Computed values

Within HISS, Mg4MnSe2Te3 (space group Imm2) (remark: not the ground state) is found to have a net magnetization of 0.5 μ_B/atom.